With r2SCAN, we obtain for LaLuNi2Si4 in Amm2, orthorhombic a nearest neighbours (Ni–Si) of 2.21 Å, a nearest neighbours (Lu–Si) of 3.03 Å and a nearest neighbours (La–Si) of 3.07 Å.